{"formula": "SrRhCuSb2", "sg": "P4/nmm, no. 129", "xc": "r2SCAN", "small-sphere absorption in water over the 400–700 nm range [μm²/μm³]": 22, "small-sphere absorption in water over the 700–1350 nm range [μm²/μm³]": 5.8}
{"formula": "Sc2Rh5ZnSi2", "sg": "P4/mbm, no. 127", "xc": "r2SCAN", "ε″ (interband, 3 eV)": 13, "ε″ (interband, 5 eV)": 8.6}